SrMoB2O6 [R-3]
functional: r2SCAN+U
electron effective mass m*: 2.80 mₑ